Within r²SCAN, B1 LiCl (under biaxial strain of +3.6% in the (001) plane) is found to have an average electron effective mass of 0.46 m_0.

CsTlCl2 (#6) was studied in r²SCAN, where its formation energy equals -1.7 eV/atom.

Be2BrCl3 (#31) was studied in HSE, where its volume per atom equals 28 Å³/atom.

Cs3CuF5 (#15) was studied in r²SCAN, where its volume per atom equals 23 Å³/atom.

Ga2AlNAs2(010) (#44) (thickness t = 7.7 Å) was studied in HSE, where its calculated smallest direct gap equals 0.904 eV.

Zr2Ir3Sn (R-3m) was studied in r²SCAN, where its net spin moment equals 0.0 Bohr magnetons per atom.

Within GGA-PBE, CaCdSn (#157) is found to have a DOS near E_F (about ±0.4 eV) of 0.149 states/eV per atom.

Within r²SCAN, LiMgIrH6 (#216) (treated as non-magnetic) is found to have a calculated density of 5.31 g cm⁻³ and a crystal binding energy relative to isolated atoms of 3.20 eV/atom.

ZnSnCTe (R3m) was studied in MACE-MPA-0 (machine-learned potential), where its lowest q = 0 optical phonon frequency ν_opt (minus sign if imaginary) equals 48.49 cm^-1.

Within GGA-PBE, CuRh3 (#221) is found to have a shear modulus (VRH average) of 91.70 GPa, a Young's modulus (Voigt–Reuss–Hill average) of 241.1 GPa, an ω_max(Γ) of the simulation cell of 218.5 cm^-1, a mixing energy relative to Rh and Cu in the Fm-3m structure of 99.96 meV atom⁻¹, a Poisson's ratio from the Hill-averaged bulk and shear moduli of 0.315 and a longitudinal sound velocity v_l (polycrystalline) of 5.497 km s⁻¹.

GaYN2 (#115) was studied in TPSS, where its harmonic mean of the directional hole effective masses equals 1.466 m_0.

Tl4(I2)(IO3)2I2 (#2) was studied in r2SCAN+rVV10, where its orientation-averaged dn/dp equals 88.60 10⁻³ per GPa, its highest photoelastic stress coefficient equals 91.59 per TPa, its maximum acousto-optical figure of merit n⁶p²/(ρv³) for longitudinal sound waves equals 491.8 10⁻¹⁵ s³/kg and its maximum Brillouin figure of merit n⁷p²/(ρv) equals 4741 10⁻⁹ m² s/kg.

Within GGA-PBE, ZnHfO3 (#161) (under biaxial strain of -1% in the (11-20) plane) is found to have a calculated smallest direct gap of 3.449 eV.

TiMoN2 (#187) was studied in rSCAN, where its DOS near E_F (about ±0.2 eV) equals 0.292 states/eV per atom and its mean carrier speed at the Fermi energy equals 2.182 10⁵ m/s.

Within r²SCAN, Ca2RhH5 (#129) is found to have a calculated density of 3.35 g cm⁻³, an energy above the convex hull of competing phases of -12 meV atom⁻¹ and a crystal binding energy relative to isolated atoms of 3.34 eV/atom. Experiment gives Ca2RhH5 (fluorite-type metal lattice, Fm-3m) a density of 3.4 g/cm³.

AgAu (#156) was studied in BLYP, where its volume per atom equals 19 Å³/atom.

Within r2SCAN+rVV10, CsRbPdC2 (#164) is found to have a volume per atom of 27 Å³/atom.

Cs2SiF6 (#225) was studied in r²SCAN, where its calculated band-gap energy equals 8.1 eV.

AcBiSb2O8 (#5) was studied in r²SCAN, where its formation energy equals -2.0 eV/atom.

Within G0W0 from r2SCAN (with r2SCAN's spin-orbit coupling added), rhombohedral KIO3 is found to have a calculated lowest direct G₀W₀ quasiparticle gap including SOC of 4.44 eV and a calculated direct QP gap minus fundamental QP gap (G_0W_0, SOC included) of 0.00 eV.

Nb3GaC2 (#160) was studied in r²SCAN, where its formation energy equals -0.6 eV/atom.

Within r2SCAN+rVV10, PbHf2N3 (R-3m) is found to have a calculated band-gap energy of 0.0 eV.

Cu3MgS8 (P21) (wavelength: 633, thickness: 10) was studied in r²SCAN, where its plasma energy (minimum over polarisation directions) equals 1.48 eV, its principal plasma energy ratio ħω_p,mid/ħω_p,max equals 0.97, its width of the transparency window above the lowest plasmon equals 0.00 eV, its reflectance at 633 nm equals 8 %, its LSPR quality factor −ε′/ε″ (λ = 633 nm) equals 0.00 and its L* equals 44.

KMn2F6 (Ima2) was studied in r2SCAN+U, where its calculated density equals 2.96 g cm⁻³.

CuB6S3 (#2) (treated as non-magnetic) was studied in GGA-PBE, where its formation energy equals -0.2 eV/atom.

Within HSE, neutral V_Se (next to 3 Cd and 1 Hg) in CdHgSe2 (#156) (supercell of 36 atoms) is found to have a calculated widest band gap in the vicinity of the Fermi level of 1.034 eV and a calculated E_LUMO − E_HOMO of 1.034 eV.

SrGa2Se4 (#66) was studied in r²SCAN, where its formation energy equals -1.2 eV/atom.

Within GGA-PBEsol, Hf3Re (#71) is found to have a formation energy of -0.2 eV/atom.

Within r2SCAN+rVV10, TlICl (#139) is found to have a calculated E_g (direct) of 1.91 eV.

NiTeO4 (Pnc2) was studied in r2SCAN+U, where its maximum magnetic moment on an individual atom equals 1.70 μ_B, its volume magnetization μ_0M equals 0.00 T and its energy by which FM order is favored over the best competing order equals -13 meV per magnetic atom.

antiperovskite Mg3AsN (Pm-3m) was studied in r²SCAN, where its r2SCAN high-frequency relative permittivity equals 8.62.

Within r²SCAN, Ba2YTaO6 (#225) is found to have a calculated density of 7.03 g cm⁻³ and a crystal binding energy relative to isolated atoms of 6.80 eV/atom.